With HISS, we obtain for Sr4PN3 [No. 8] (remark: doubtful: it relaxed to a cell whose proportions differ from the given one's by over 8%) a volume per atom of 24.1 Å3/atom.
With hybrid DFT (HSE06), we obtain for ScCdNi4 [No. 216] ([001] axis strained uniaxially by +2%) a volume per atom of 13.3 Å3/atom.
Calculations on CsTlZn2P2 [No. 164] with hybrid DFT (HSE06) yield a volume per atom of 26.4 Å3/atom.
With r²SCAN+rVV10, we obtain for Y2TeS [No. 160] a volume per atom of 24.7 Å3/atom.
Calculations on SrNiAl4 [No. 63] with DFT (r2SCAN) yield a volume per atom of 18.6 Å3/atom.
With DFT (r2SCAN), we obtain for Mn2IrAl [I-4m2] a volume per atom of 13.8 Å3/atom.
With DFT (r2SCAN), we obtain for Cd8SeS3Te4 [No. 5] a volume per atom of 30.4 Å3/atom.
Calculations on BeCu2Br4 [No. 121] with DFT-PBEsol yield a volume per atom of 22.9 Å3/atom.
Calculations on Pd2Au5Zn5 [C2/m] with DFT (r2SCAN) yield a volume per atom of 16.0 Å3/atom.
With DFT-PBEsol, we obtain for TaW [P-1] a volume per atom of 16.5 Å3/atom.
With DFT (r2SCAN), we obtain for Ag2As2O7 [No. 12] a volume per atom of 14.0 Å3/atom.
With MACE-MPA-0 (machine-learned potential), we obtain for CsPbTlCl6 [No. 149] (biaxially strained by +1% in the (11-20) plane) a volume per atom of 41.7 Å3/atom.